First-principles data

Compound	Symmetry	System	Theory	Energy of filled surface states above the top of the valence band [eV]	Tensile surface stress τ averaged over in-plane directions [N/m]
EuAsO4	I41/amd	(110) surface, ending in 2 O over EuAs	r2SCAN	0.21	1.1
BaZrV2O8	P-3m1	(10-12) slab, outermost layer O, subsurface O	r2SCAN	0.42	1.0